NaScZn$_{4}$N$_{4}$ (No. 10) by HSE06 -> computed min. direct gap 2.088 eV
CaPd$_{3}$ (No. 221) by r2SCAN -> electron group velocity at the Fermi surface 4.29 10⁵ m/s
Sr$_{2}$Cu$_{3}$O$_{2}$(BO$_{3}$)$_{2}$ (No. 12) by r2SCAN -> ΔH$_{f}$ -2.01 eV per atom
AgPbBiSe$_{3}$ (No. 156) by r2SCAN+rVV10 -> low-frequency dielectric constant 69.8
SiC (Cmmm), +2.25% shear strain between [010] and [100] by TPSS -> computed band gap E$_{g}$ 0.00 eV [expt.: unstrained SiC (phase not stated): band gap 2.3 eV (298 K, one of two polymorphs)]
ordered CuBr$_{0.75}$Cl$_{0.25}$ (No. 215) by PET-OMAD-S (machine-learned potential) -> bulk modulus B 56 GPa
RhNiAl$_{2}$ (No. 123) by MACE-MPA-0 (machine-learned potential) -> bulk modulus B 182 GPa
CoCrO$_{4}$ (No. 216) by r2SCAN+U -> net spin moment 0.50 μ_B/atom